{"formula": "Al3GaP2As2", "sg": "Fmm2, #42", "xc": "DFT-PBE", "cell volume [Å³]": 710.0, "number of atoms in the cell": 32, "volume per atom [Å³]": 22.19}
{"formula": "TiSeS", "sg": "P2_1/m, #11", "xc": "r2SCAN+rVV10", "cell volume [Å³]": 253.2, "number of formula units Z": 4}
{"formula": "Ga2AlNP2", "sg": "I-4m2", "xc": "PET-OMAD-S (machine-learned potential)", "cell volume [Å³]": 203.1, "number of atoms in the cell": 12, "volume per atom [Å³]": 16.93}
{"formula": "KSbCl6", "sg": "R-3m", "xc": "r2SCAN+rVV10", "cell volume (hexagonal axes, Z = 3) [Å³]": 667.7}
{"formula": "Hf2Mo2CN2", "sg": "Imm2, #44", "xc": "PET-OMat-S (machine-learned potential)", "cell volume [Å³]": 172.6, "number of formula units Z": 2}
{"formula": "FrRb2Br3", "sg": "P-3m1, #164", "xc": "DFT (r2SCAN)", "cell volume [Å³]": 268.8, "number of formula units Z": 1, "volume per atom [Å³]": 44.80}
{"formula": "Sr2FeO3Cl", "sg": "P4/nmm", "xc": "r2SCAN+U+rVV10", "cell volume [Å³]": 218.5, "number of atoms in the cell": 14}
{"formula": "NaZnP", "sg": "P6_3/mmc, #194", "xc": "DFT (r2SCAN)", "cell volume (6 atoms) [Å³]": 119.3}
{"formula": "HfVGe4", "sg": "C2/m, #12", "xc": "DFT-PBEsol", "cell volume [Å³]": 191.5, "number of atoms in the cell": 12}
{"formula": "AgPd3", "sg": "Pm-3m", "xc": "MACE-MPA-0 (machine-learned potential)", "cell volume (4 atoms) [Å³]": 63.94}
{"formula": "Ca2YNbO6", "sg": "P2_1/c, #14", "xc": "DFT-PBE", "cell volume [Å³]": 266.4, "number of formula units Z": 2, "volume per atom [Å³]": 13.32}
{"formula": "MgZrO3", "sg": "R-3", "xc": "hybrid DFT (HSE06)", "cell volume (hexagonal axes) [Å³]": 346.9, "number of atoms in the cell": 30}